First-principles data

Within r2SCAN with spin–orbit coupling, Sr₆(BP₄O₁₆)(PO₄) (I-4c2) is found to have a magnitude of the valence-band spin splitting of 0.00 meV and a CB spin splitting of 0.00 meV.
K₃Na₃N₂O₈ (Pbcn) was studied in r2SCAN with spin–orbit coupling, where its magnitude of the valence-band spin splitting equals 0.00 meV, its valence-band spin-splitting coefficient α equals 0.00 eV Å, its CB spin splitting equals 0.00 meV and its spin-splitting parameter α of the conduction band equals 0.00 eV Å.
CuAsF6 (C2/m) was studied in r2SCAN with spin–orbit coupling, where its magnitude of the valence-band spin splitting equals 0.00 meV, its valence-band spin-splitting coefficient α equals 0.00 eV Å, its CB spin splitting equals 0.00 meV and its spin-splitting parameter α of the conduction band equals 0.00 eV Å.
Within r2SCAN with spin–orbit coupling, TaNbO₅ (Cc) is found to have a magnitude of the valence-band spin splitting of 0.00 meV, a CB spin splitting of 11 meV and a spin-splitting parameter α of the conduction band of 0.12 eV Å.
Within r2SCAN with spin–orbit coupling, CH₃KO₄S (P2₁/c) is found to have a magnitude of the valence-band spin splitting of 0.00 meV, a valence-band spin-splitting coefficient α of 0.00 eV Å, a CB spin splitting of 0.00 meV and a spin-splitting parameter α of the conduction band of 0.00 eV Å.
Within r2SCAN with spin–orbit coupling, CsTlSc2S4 (P-6m2) is found to have a magnitude of the valence-band spin splitting of 0.00 meV and a CB spin splitting of 580 meV.
SrLaAuSe₂S (Cmcm) was studied in r2SCAN with spin–orbit coupling, where its magnitude of the valence-band spin splitting equals 0.00 meV, its valence-band spin-splitting coefficient α equals 0.00 eV Å, its CB spin splitting equals 0.00 meV and its spin-splitting parameter α of the conduction band equals 0.00 eV Å.
Ba₃B₆O₁₁(OH)₂ (Pc) was studied in r2SCAN with spin–orbit coupling, where its magnitude of the valence-band spin splitting equals 0.00 meV and its CB spin splitting equals 0.00 meV.
C₁₆H₁₃BN₂ (P2₁) was studied in r2SCAN with spin–orbit coupling, where its magnitude of the valence-band spin splitting equals 0.00 meV and its CB spin splitting equals 0.00 meV.
Within r2SCAN with spin–orbit coupling, Rb₂HgF₄ (I4/mmm) is found to have a magnitude of the valence-band spin splitting of 0.00 meV, a valence-band spin-splitting coefficient α of 0.00 eV Å, a CB spin splitting of 0.00 meV and a spin-splitting parameter α of the conduction band of 0.00 eV Å.
NaHgAuSe2 (Pccm) was studied in r2SCAN with spin–orbit coupling, where its magnitude of the valence-band spin splitting equals 0.00 meV, its valence-band spin-splitting coefficient α equals 0.00 eV Å, its CB spin splitting equals 0.00 meV and its spin-splitting parameter α of the conduction band equals 0.00 eV Å.
Within r2SCAN with spin–orbit coupling, Sr₃(SeO₃)₂Cl₂ (C2) is found to have a magnitude of the valence-band spin splitting of 0.00 meV and a CB spin splitting of 4 meV.